compound, space group, method, result
WC, Fm-3m, DFT (PBEsol), unit-cell volume 82.31 Å³; number of formula units Z 4; volume per atom 10.29 Å³
trigonal rubidium iron molybdate, P3̄m1, AM05, unit cell volume 217.9 Å³; number of formula units Z 1
Ga6N2P3As, P3m1, PET-MAD-S 1.6 (machine-learned potential), unit cell volume (Z = 1) 209.5 Å³
monoclinic TlGaSe₂O₈, C2/m, DFT (r2SCAN), volume of the conventional unit cell (24 atoms) 365.3 Å³
tetragonal PbSnBa₂O₆, P4/mmm, WC, unit cell volume (Z = 1) 152.8 Å³
Bi2B2O3Te3, P321, r²SCAN+rVV10, unit cell volume (10 atoms) 239.8 Å³
BaIrGa2, R-3m, DFT (r2SCAN), cell volume V (hexagonal axes) 284.6 Å³; number of formula units Z 3
orthorhombic SnHf₂GeO₈, C222, r²SCAN+D3(BJ), unit cell volume (24 atoms) 310.8 Å³; volume per atom 12.95 Å³
beta-magnesium silicide, -, DFT (PBEsol), volume of the conventional unit cell 252.9 Å³; number of formula units Z 4
Si7Ge, P-43m, GFN1-xTB (tight binding), cell volume V (8 atoms) 178.3 Å³
hexagonal SnAuPdLa, P6₃mc, DFT (r2SCAN), conventional cell volume 184.2 Å³; number of formula units Z 2
rhombohedral AlNiBa₂, R3m, MACE-MPA-0 (machine-learned potential), "cell volume V (hexagonal axes, 12 atoms) 471.2 Å³"